Cu$_2$ZnSiTe$_2$Se$_2$ [Fmm2, #42], (100) face, terminated by a half layer of Cu, with Se beneath / r²SCAN / surface energy: 0.5 J/m²
D024 ZrPt$_3$ [P6$_3$/mmc, #194], (0001) face, film 6.9 angstroms in thickness / HSE06 (remark: doubtful: it includes the strain energy of another functional's geometry) / surface energy: 2.1 J/m²
NbVSi [Pnma, #62], (001) face, film 15.7 angstroms in thickness / HSE06 (remark: doubtful: it includes the strain energy of another functional's geometry) / surface energy: 3.1 J/m²
TiTa$_2$B$_2$ [P4/mbm, #127], (210) face / r²SCAN / surface energy: 3.2 J/m²
NbMoCo$_4$ [P$\bar{3}$m1, #164], (10$\bar{1}$0) face, film 12.1 angstroms in thickness / HSEsol (remark: doubtful: it includes the strain energy of another functional's geometry) / surface energy: 2.8 J/m²
AlTaO$_4$ [C2/m, #12], (40$\bar{1}$) face / r²SCAN / surface energy: 1.0 J/m²
Ca$_2$Pd$_3$Al [R$\bar{3}$m, #166], (0001) face, terminated by a half layer of Al, with Ca beneath / r²SCAN / surface energy: 1.2 J/m²
CaGe$_2$As$_2$ [R$\bar{3}$m, #166], (01$\bar{1}$2) face / r²SCAN+rVV10 / surface energy: 0.6 J/m²
Sr4TiNb3O12 [Im-3m], (411) surface / r²SCAN / surface energy: 1.4 J/m²
Y$_3$Ag$_4$Sn$_4$ [Immm, #71], (100) face, Y$_3$Ag$_4$Sn$_4$-terminated, with Y$_3$Ag$_4$Sn$_4$ beneath / r²SCAN / surface energy: 1.2 J/m²
Ag$_2$Zn$_2$ThSiO$_4$(AsO$_4$)$_2$ [C2/c, #15], (110) face / r²SCAN / surface energy: 0.5 J/m²
Sr$_3$B$_2$S$_6$ [C2/c, #15], (001) face / r²SCAN / surface energy: 0.3 J/m²